## monoclinic RhGeS₃ (space group P2₁/m, no. 11)
r²SCAN+rVV10 results
unscreened plasma frequency: 1.94 eV
rms electron group velocity at E_F: 2.73 ×10⁵ m/s
product of resistivity and mean free path: 39.5 ×10⁻¹⁶ Ω m²
smallest intraband plasma frequency: 1.48 eV
max. plasma freq.: 2.41 eV
ρ_0λ along the best axis: 27.5 ×10⁻¹⁶ Ω m²

## rhombohedral MgScSe₂ (space group R3̄m, no. 166)
r²SCAN results
calculated E_g: 0.00 eV

## tetragonal BaLa₅S₈ (space group I4̄, no. 82)
r²SCAN results
CIELAB lightness L*: 53
a*: -1
colour coordinate b*: -7
chroma C*: 7

## Y6PtTe3Se2 (space group C2/m)
r²SCAN+rVV10 results
net spin moment with SOC: 0.11 μB per formula unit

## In2AlPAs2 (space group I-4m2), (100) surface, 6.2 Å film
TPSS results
surface EA: 4.62 eV

## monoclinic HgGe(PO₄)₂ (space group C2/m, no. 12)
r²SCAN results
m*_DOS (electrons): 0.54 mₑ
effective DOS N_c (T = 300 K): 9.8e+18 cm⁻³
gap to the next-higher conduction band: 2.90 eV
hole effective mass m_p*: 1.6 mₑ
hole density-of-states effective mass: 1.9 mₑ
VB effective density of states at 300 K: 6.7e+19 cm⁻³

## hexagonal TbAuGe(101̄2) surface (space group P6₃mc, no. 186), Au termination above Ge and 2 Tb and, on the other side, Ge termination above Au and 2 Tb
r²SCAN results
average surface energy of the two slab faces: 1.16 J/m²
half the trace of the mean surface stress tensor (tensile positive): 1.0 N/m

## monoclinic Sc₂CrMn₃ (space group C2, no. 5)
r²SCAN results
K_0: 63 GPa

## monoclinic V₅S₈ (space group C2/m, no. 12), In at the vanadium position (In_V) (site 3 of 3), 1 in 10
PBEsol+DMFT results
largest screened d-shell local moment in the paramagnetic phase: 1.998 μ_B
largest instantaneous d-electron local moment: 2.443 μ_B

## Bi3CrO7 (space group C2221)
r²SCAN+U results
hull distance: 119 meV per atom
mass per unit volume: 8.86 g/cm3
energy of formation including the spin-orbit interaction: -1.332 eV per atom

## zinc-blende BN, vacancy–Mg complex (V_B–Mg_B)
r²SCAN results
remark: Mg_B–v_B(0) can rearrange into a lower defect; Mg_B–v_B can rearrange into a lower defect
E_b ((Mg_B-V_B) (q = 0) from Mg_B (q = 0) + V_B (q = 0), positive if bound): 0.73 eV

## inverse spinel Zn₂SnO₄ (space group Imma, no. 74)
GW (G0W0 from r²SCAN) results
calculated E_g: 3.23 eV